First-principles data

formula & symmetry & case & functional & remark & result \\
\hline
rhombohedral Al$_{4}$CdP$_{4}$Te & R3m, rhombohedral & +1% uniaxial strain along [11-20] & r²SCAN & - & volume 22.9 Å3/atom \\
half-Heusler LuNiSb & - & - & phonons at Γ and the response to a field (r2SCAN) & - & static relative permittivity supplied to AMSET 19.7; effective PO phonon energy ħω_PO 25 meV \\
Ti4MnIr & P4/mmm & - & r²SCAN & - & CIELAB lightness L* 80; CIELAB red-green coordinate a* -1; yellowness (b*) 5; C*$_{ab}$ 5 \\
pyrite-type Bi$_{2}$Pt & Pa-3, cubic & - & r2SCAN+rVV10 & - & formation energy per atom -0.27 eV/atom \\
monoclinic AgF$_{4}$In & P2$_{1}$/c, monoclinic & mobile electrons & r2SCAN with spin–orbit coupling & - & peak relaxation-time-normalized power factor at 300 K 2.9 ×10¹⁰ W/(m K² s); peak relaxation-time-normalized power factor at 600 K 8.0 ×10¹⁰ W/(m K² s); peak relaxation-time-normalized power factor at 900 K 15 ×10¹⁰ W/(m K² s) \\
cubic IrOsSc$_{2}$ & Fm-3m, cubic & - & r²SCAN & - & formation energy per atom -0.77 eV/atom \\
tetragonal Al$_{5}$CoPt$_{4}$ & P4/mmm, tetragonal & - & HSE & - & lowest optical phonon frequency at Γ (imaginary shown as negative) 42.63 cm⁻¹ \\
orthorhombic AgBa$_{2}$Si$_{3}$ & Fddd, orthorhombic & - & r2SCAN with spin–orbit coupling & The undoped crystal's own electrons and holes change the coefficient by 10 μV/K or more up to 10¹⁹ per cm³ at 300 K, up to 10²⁰ at 600 K and up to 10²¹ at 900 K, and the second set's often at heavier doping and lower temperature too. Those values, of which some even have their sign reversed, hang on the gap, and on giving electrons and holes the same relaxation time. r2SCAN usually makes a gap too narrow & intrinsic Seebeck coefficient at 300 K with DOS scattering -144 μV/K; intrinsic Seebeck coefficient at 600 K with DOS scattering -93 μV/K; intrinsic Seebeck coefficient at 900 K with DOS scattering -70 μV/K \\